DFT results

When a neutral Ga vacancy in PdGaO2 (P63/mmc) (32-atom cell, from the pure elements) is calculated with PET-OMAD-S (machine-learned potential), the formation energy is 6.14 eV.
We ran PBEsol+D3(BJ) on V_Sb^{×} (next to 4 Ga) in tetragonal ordered Ga0.8Al0.2Sb (I-4, #82) (30 atoms per supercell, pure elements as reference) (remark: doubtful: it includes the strain energy of another functional's geometry) and found that its formation energy is 3.29 eV.